At the Boltzmann equation in r²SCAN+U+rVV10 level, Cl2Mn in Fd-3m, no. 227 (temperature: 300) (remark: without scattering by spins) shows an average κL at 300 K (r2SCAN+U+vdW) of 2.8 W/m·K, a lattice thermal conductivity along the least conductive direction at 300 K (BTE, r2SCAN+U) of 2.76 W/m·K and a ratio of maximum to minimum directional lattice thermal conductivity at 300 K from the Boltzmann transport equation with r2SCAN+U of 1.00.
According to r²SCAN with HSE06 band edges, a Si self-interstitial in BeNa2O4Si in P21/c, no. 14 has a number of unpaired electrons (q = +4) of 0.00, a number of unpaired electrons (q = +2) of 0.00, a number of unpaired electrons (q = 0) of 0.00 and a number of unpaired electrons (q = -1) of 1.
According to r2SCAN, MgPdPt4As in P4/mmm has an average interband ε₂ between 800 and 2500 nm of 37.
At the r2SCAN level, Cu6Eu2P5 in I4/mmm, no. 139 shows a logarithmic volume derivative of the magnetic moment of 0.06 and a B of 105 GPa.
At the r2SCAN level, MgNY2Zr in P4/mmm, no. 123 shows a mean Y Bader volume of 19.3 Å³, a mean Mg Bader volume of 19.1 Å³, a mean Zr Bader volume of 34.3 Å³ and a mean N Bader volume of 15.3 Å³.
At the r²SCAN+rVV10 level, AsGaSe4 in I-4, no. 82 shows a density ρ of 4.77 g/cm3, an E_hull (compound itself excluded from the hull) of 76 meV/atom and an atomisation energy per atom of 3.08 eV/atom.
At the r²SCAN+rVV10 with HSE06 band edges level, Li on Cd's site in Cd4Te3Se in R3m (site 3a at 0 0 0, in the growth that favours it most) shows a ΔEf(q = 0) with the Fermi energy at the VBM of 0.82 eV and a ΔEf(q = -1) with the Fermi energy at the VBM of 0.89 eV.
According to r2SCAN, Ba2InPt3Sn4 in P-4m2, no. 115 has a reflectivity at 450 nm of 43 %, a reflectivity at 550 nm of 53 %, a reflectivity at 633 nm of 59 % and a reflectivity at 650 nm of 58 %.
At the r²SCAN+rVV10 level, IN2Ra2 in C2/c, no. 15 shows a net magnetic moment μ of 0.0 μB/atom.
According to r²SCAN+U, MoO2V in Pc, no. 7 has a net magnetic moment μ of 0.0 μB/atom.
According to r2SCAN, Ag2CuPS4 in I-4, no. 82 has a net magnetic moment μ of 0.0 μB/atom.
At the r²SCAN+rVV10 level, Ca2LaSb2 in P-3m1, no. 164 shows an average interband ε₂ between 800 and 2500 nm of 5.6.